r²SCAN run on scandium cobalt antimonide ScCoSb (space group Pnma, #62) finished: net spin moment = 0.3 μ_B/atom
r²SCAN run on potassium sodium gallium phosphide K₂NaGaP₂ (space group Ibam, #72) finished: net spin moment = 0.0 μ_B/atom
r²SCAN run on potassium palladium germanide KPd₂Ge₂ (space group I4/mmm, #139) finished: net spin moment = 0.0 μ_B/atom
r²SCAN run on LiTi₄Ga₅ intermetallic (space group P4/m, #83) finished: net spin moment = 0.0 μ_B/atom
rVV10 run on YLF (LiYF₄) (space group I4₁/a, #88) finished: net spin moment = 0.0 μ_B/atom
r2SCAN+rVV10 run on BaPbBr2F2 (space group P4mm) finished: net spin moment = 0.0 μ_B/atom
r²SCAN run on ThTl₃ intermetallic (space group Pm-3m, #221) finished: net spin moment = 0.0 μ_B/atom
r2SCAN+U run on copper dichromate (CuCr₂O₇) (space group C2/c, #15) (remark: the magnetic order is undecided) finished: net spin moment = 0.0 μ_B/atom
r2SCAN+U run on ilmenite-type MgMnO₃ finished: net spin moment = 0.6 μ_B/atom
r2SCAN+rVV10 run on barium diselenide (BaSe₂) (space group I4/mcm, #140) finished: net spin moment = 0.0 μ_B/atom
r2SCAN+U+rVV10 run on MgNi(OH)6 (space group P1) finished: net spin moment = 0.0 μ_B/atom
r2SCAN+rVV10 run on Sr₂ScO₃Cl (space group P4/nmm, #129) finished: net spin moment = 0.0 μ_B/atom
r²SCAN run on copper zinc phosphide CuZnP (space group P6₃mc, #186) finished: net spin moment = 0.0 μ_B/atom
r²SCAN run on Sc6Sn2As (space group P-62m) finished: net spin moment = 0.5 μ_B/atom
r2SCAN+rVV10 run on tetragonal chalcocite (copper(I) sulfide) finished: net spin moment = 0.0 μ_B/atom
r2SCAN+D4 run on WOBr2Cl2 (space group C2/m) finished: net spin moment = 0.0 μ_B/atom
r²SCAN run on MnRhNiGe (space group F-43m) finished: net spin moment = 1.2 μ_B/atom
GGA-PBE run on Zr3Pb (space group Pm-3m) finished: net spin moment = 0.0 μ_B/atom
r²SCAN run on promethium erbium indium telluride PmErIn₂Te₄ (space group R-3m, #166) (remark: 4f moments left out) finished: net spin moment = 0.0 μ_B/atom
r2SCAN+D3 run on BaLaO₂Br (space group Cmcm, #63) finished: net spin moment = 0.0 μ_B/atom
r²SCAN run on CaHg₂Tl intermetallic (space group Fm-3m, #225) finished: net spin moment = 0.0 μ_B/atom
r2SCAN+U run on barium chromium fluoride BaCrF₄ (space group C2/m, #12) (remark: the magnetic order is undecided) finished: net spin moment = 0.7 μ_B/atom
r²SCAN run on LaIrPt intermetallic (space group P2₁3, #198) finished: net spin moment = 0.0 μ_B/atom
r²SCAN run on alpha-PbF2 (space group Pnma) finished: net spin moment = 0.0 μ_B/atom